PBE predicts that trigonal Ga2NP [No. 156] has a unit cell volume of 64.56 Å³ and a number of formula units Z of 1.